Simulation summary

intermetallic Rh<sub>2</sub>CoGa [Fm-3m] was studied in DFT-HSE06, where its theoretical band gap equals 0.00 eV. Within DFT-r2SCAN, SrLaPt2As2 [P-3m1] is found to have a plasma frequency of 3.63 eV, a rms Fermi velocity of 7.52 ×10⁵ m/s, a resistivity times mean free path of 28.4 ×10⁻¹⁶ Ω m², a lowest plasma frequency of 0.56 eV, a highest plasma frequency of 4.43 eV and a resistivity times mean free path along best axis of 19.1 ×10⁻¹⁶ Ω m². Within DFT-r2SCAN, Zn2In2O5 [R3m] (remark: signs depend on the cell's orientation) is found to have a Pockels coefficient (r33) of 1.52 pm/V, a Pockels coefficient (r22) of -0.56 pm/V, a Pockels coefficient (r13) of 0.50 pm/V and a Pockels coefficient (r51) of 0.00 pm/V. Ba2La4As3O2 [I4/mmm] was studied in r2SCAN+rVV10, where its formation energy equals -2.09 eV/atom. Within DFT-r2SCAN, Y2(CO3)3 [I213] (remark: without LO-TO splitting) is found to have a highest zone-center phonon of 1582 cm-1. Within DFT-r2SCAN, intermetallic BaCuAuSn<sub>2</sub> [I-4m2] is found to have a nearest neighbours (Au–Sn) of 2.72 Å, a nearest neighbours (Cu–Sn) of 2.72 Å and a nearest neighbours (Ba–Cu) of 3.68 Å. The Cd<sub>Ga</sub>–Si<sub>Ga</sub> center in gallium nitride GaN was studied in DFT-HSE06 (remark: shallow levels aren't counted), where its highest stable charge equals 1 e and its lowest stable charge equals 0 e. the barium lanthanum indium sulfide Ba<sub>2</sub>LaInS<sub>5</sub> [Cmc2<sub>1</sub>] was studied in r2SCAN+rVV10, where its theoretical least direct gap equals 1.97 eV. the barium bismuth nitride Ba<sub>3</sub>BiN<sub>2</sub> [Cmcm] was studied in r2SCAN+rVV10, where its electrons per atom (filled shells, N 2p) equals 3.8 and its band centre from the valence band top (filled shells, N 2p) equals -4.30 eV. the lead titanium oxide PbTiO<sub>3</sub> [P2<sub>1</sub>/m] was studied in r2SCAN + spin-orbit coupling, where its r2SCAN gap with the coupling equals 3.19 eV. Within DFT-r2SCAN, the lanthanum iridium platinum germanide La<sub>2</sub>Ir<sub>3</sub>PtGe<sub>4</sub> [P-4m2] is found to have a nearest neighbours (Ir–Ge) of 2.45 Å, a nearest neighbours (Pt–Ge) of 2.55 Å and a nearest neighbours (La–Ir) of 3.25 Å. Pb2MgNSb [P4/mmm] was studied in DFT-PBEsol, where its density of states within about 0.2 eV of the Fermi level equals 0.341 states/eV per atom. Within r2SCAN with HSE06 band edges, F<sub>O</sub> in two-layer pseudowollastonite (CaSiO<sub>3</sub>) (site 8f at 0.23 0.4 0.39, in the growth that favours it most) is found to have a formation energy with Fermi level in mid gap of 0.12 eV. Within DFT-r2SCAN, the calcium manganese phosphide CaMn<sub>6</sub>P<sub>4</sub> [P-6m2] is found to have a bulk modulus of 65 GPa. Within DFT-r2SCAN, the indium molybdenum selenide InMo<sub>3</sub>Se<sub>3</sub> [P6<sub>3</sub>/m] is found to have a colour CIELAB (L*) of 74, a colour CIELAB (a*) of -2, a colour CIELAB (b*) of 1 and a colour CIELAB (C*) of 3. HfTiFe2Ir2Ga2 [P-4m2] was studied in PBEsol+DMFT, where its largest lasting moment of a d shell in the paramagnet equals 0.171 μB, its largest instantaneous moment of a d shell equals 1.680 μB and its mass enhancement of the quasiparticles equals 1.415. Mg2RhSn2 [C2/m] was studied in DFT-r2SCAN, where its states at Fermi level with spin-orbit coupling equals 0.37 per eV per atom. Within DFT-r2SCAN, the amorphous-SiO<sub>2</sub>/mostly crystalline HfO<sub>2</sub> interface with an oxide layer of Lu and Rb in a 75:25 ratio (remark: a learned potential made the glass) is found to have a threshold shift of -0.663 V, an added thickness of 2.591 Å and an energy per cation from its crystalline oxide of -0.439 eV. intermetallic Li<sub>5</sub>RhIr<sub>4</sub> [P-6m2] was studied in r2SCAN+rVV10, where its volume equals 13.1 Å³/atom. Within r2SCAN+DMFT at 600 K with a fixed double counting, paramagnetic, SmCr2Si2 [P4/nmm] (remark: 4f levels left out; 4f moments left out) is found to have a paramagnet's gap by DMFT of 0.0 eV, an instantaneous local moment by DMFT of 3.67 μB and a lasting local moment by DMFT of 3.39 μB. the thallium lutetium telluride TlLuTe<sub>2</sub> [R-3m] was studied in HSE06 + spin-orbit coupling, where its undoped Seebeck coefficient (600 K) equals 207 μV/K and its undoped Seebeck coefficient (900 K) equals 130 μV/K. Within DFT-r2SCAN, intermetallic Sc<sub>8</sub>CoCu<sub>2</sub> [C2/m] is found to have a states at the Fermi level per eV per atom of its element (Sc 3d) of 0.54, a states at the Fermi level per eV per atom of its element (Co 3d) of 0.29 and a states at the Fermi level per eV per atom of its element (Cu 3d) of 0.060. Ta3Se4 [P63/m] was studied in DFT-r2SCAN, where its elastic constant (C11) equals 120 GPa, its elastic constant (C12) equals 42.2 GPa, its elastic constant (C13) equals 66.6 GPa, its elastic constant (C33) equals 196 GPa and its elastic constant (C44) equals 68.2 GPa. The random-alloy phase of Al<sub>0.933</sub>B<sub>0.067</sub>N [P6<sub>3</sub>mc] was studied in DFT-r2SCAN, where its formation energy equals -1.55 eV/atom.